ordered In0.5Ga0.5As, diffusion of interstitial Si, ordered zinc-blende, q=+2
functional: r²SCAN
activation energy for migration in the (0 0 1) plane: 0.77 eV